r2SCAN gives La4Bi2O9 (P1) (remark: signs depend on the cell's orientation) an ionic contribution to the electro-optic coefficient r11 of -4.69 pm/V, an ionic contribution to the electro-optic coefficient r22 of -2.59 pm/V, an ionic contribution to the electro-optic coefficient r52 of 1.96 pm/V, an ionic contribution to the electro-optic coefficient r41 of 1.70 pm/V, an ionic contribution to the electro-optic coefficient r21 of -2.33 pm/V and an ionic contribution to the electro-optic coefficient r61 of -2.08 pm/V.
r2SCAN gives Al₁₀Si₂O₁₉ (Pm, no. 6) (remark: signs depend on the cell's orientation) an ionic contribution to the electro-optic coefficient r33 of -0.64 pm/V, an ionic contribution to the electro-optic coefficient r42 of 0.18 pm/V, an ionic contribution to the electro-optic coefficient r53 of 0.17 pm/V, an ionic contribution to the electro-optic coefficient r31 of 0.14 pm/V, an ionic contribution to the electro-optic coefficient r13 of -0.20 pm/V and an ionic contribution to the electro-optic coefficient r62 of -0.10 pm/V.
r²SCAN and r²SCAN+rVV10 predicts that defect chalcopyrite HgGa2Te4 (I-4) (remark: signs depend on the cell's orientation) has an ionic contribution to the electro-optic coefficient r41 of -1.54 pm/V, an ionic contribution to the electro-optic coefficient r63 of -0.46 pm/V, an ionic contribution to the electro-optic coefficient r51 of 0.15 pm/V and an ionic contribution to the electro-optic coefficient r13 of -0.04 pm/V.
r2SCAN gives kesterite Ag₂ZnSnS₄ (remark: signs depend on the cell's orientation) an ionic contribution to the electro-optic coefficient r41 of -1.92 pm/V, an ionic contribution to the electro-optic coefficient r63 of -1.88 pm/V, an ionic contribution to the electro-optic coefficient r13 of -0.02 pm/V and an ionic contribution to the electro-optic coefficient r51 of 0.24 pm/V.
r2SCAN predicts that ScNbPt2Sn2 (Pmn21) (remark: signs depend on the cell's orientation) has an ionic contribution to the electro-optic coefficient r51 of 0.67 pm/V, an ionic contribution to the electro-optic coefficient r13 of 0.63 pm/V, an ionic contribution to the electro-optic coefficient r42 of -0.49 pm/V, an ionic contribution to the electro-optic coefficient r23 of -0.47 pm/V and an ionic contribution to the electro-optic coefficient r33 of -0.08 pm/V.
r2SCAN gives BeZnSi₂As₄ (I4̄, no. 82) (remark: signs depend on the cell's orientation) an ionic contribution to the electro-optic coefficient r63 of -0.39 pm/V, an ionic contribution to the electro-optic coefficient r41 of -0.40 pm/V, an ionic contribution to the electro-optic coefficient r51 of -0.02 pm/V and an ionic contribution to the electro-optic coefficient r13 of -0.06 pm/V.
r2SCAN predicts that ZrTiSnO₆ (P4₂nm, no. 102) (remark: signs depend on the cell's orientation) has an ionic contribution to the electro-optic coefficient r33 of -2.95 pm/V, an ionic contribution to the electro-optic coefficient r13 of -2.09 pm/V and an ionic contribution to the electro-optic coefficient r51 of -1.63 pm/V.
r2SCAN predicts that Ba₅(BO₃)₃Br (C222₁, no. 20) (remark: signs depend on the cell's orientation) has an ionic contribution to the electro-optic coefficient r52 of 0.22 pm/V, an ionic contribution to the electro-optic coefficient r41 of 0.25 pm/V and an ionic contribution to the electro-optic coefficient r63 of 0.32 pm/V.
r2SCAN gives InTaO₄ (Pnc2, no. 30) (remark: signs depend on the cell's orientation) an ionic contribution to the electro-optic coefficient r33 of 6.41 pm/V, an ionic contribution to the electro-optic coefficient r42 of 4.22 pm/V, an ionic contribution to the electro-optic coefficient r13 of 2.52 pm/V, an ionic contribution to the electro-optic coefficient r23 of 2.19 pm/V and an ionic contribution to the electro-optic coefficient r51 of 1.61 pm/V.
r2SCAN predicts that Si₂ON₂ (Cmc2₁, no. 36) (remark: signs depend on the cell's orientation) has an ionic contribution to the electro-optic coefficient r23 of -0.19 pm/V, an ionic contribution to the electro-optic coefficient r51 of 0.05 pm/V and an ionic contribution to the electro-optic coefficient r13 of 0.15 pm/V.
r²SCAN and r²SCAN+rVV10 predicts that P₂TeS₆ (R3, no. 146) (remark: signs depend on the cell's orientation) has an ionic contribution to the electro-optic coefficient r33 of -0.49 pm/V, an ionic contribution to the electro-optic coefficient r22 of 1.60 pm/V, an ionic contribution to the electro-optic coefficient r41 of 3.33 pm/V, an ionic contribution to the electro-optic coefficient r51 of -0.07 pm/V, an ionic contribution to the electro-optic coefficient r11 of 0.01 pm/V and an ionic contribution to the electro-optic coefficient r13 of -0.03 pm/V.
r2SCAN gives Na5Nd4Ge4O16F (I-4) (remark: signs depend on the cell's orientation) an ionic contribution to the electro-optic coefficient r63 of 0.65 pm/V, an ionic contribution to the electro-optic coefficient r41 of 0.27 pm/V, an ionic contribution to the electro-optic coefficient r13 of -0.38 pm/V and an ionic contribution to the electro-optic coefficient r51 of 0.11 pm/V.